Computed values

crystal	space group	theory	result
orthorhombic Sr2Zn3	Cmce	r²SCAN	unit cell volume (Z = 4) 516.8 Å³; volume per atom 25.84 Å³
ScO	Fm-3m	r²SCAN	conventional cell volume 88.00 Å³; number of atoms in the cell 8
4H-tin disulfide	P63mc	HSE06+D3	cell volume 140.4 Å³; number of atoms in the cell 6
orthorhombic palladium dioxide (PdO2)	Pnma	PBE	unit cell volume 137.3 Å³; number of atoms in the cell 12
rhombohedral ordered K0.2Na0.8Cl	R-3m	r2SCAN+rVV10	unit cell volume (hexagonal axes, 30 atoms) 689.1 Å³
tetragonal KIr2P2	I4/mmm	r²SCAN	volume of the conventional unit cell 202.6 Å³; number of formula units Z 2
trigonal Pb5CdS3Te3	P3m1	r²SCAN	unit cell volume 352.7 Å³; number of atoms in the cell 12
hexagonal Zn2InGaO5	P63/mmc	r²SCAN	unit-cell volume (18 atoms) 211.7 Å³